[r2SCAN] Ca₈Rh₃Pt₂ (No. 65): unscreened Drude plasma energy = 2.51 eV, minimum unscreened plasma energy over polarizations = 2.33 eV, lowest plasmon energy ħω_pl = 9.97 eV, localised surface plasmon Q factor (−ε_1/ε_2) for 633 nm light = 0.37, solar absorptance of an opaque sample = 45 %, VLT (10 nm film) = 38 %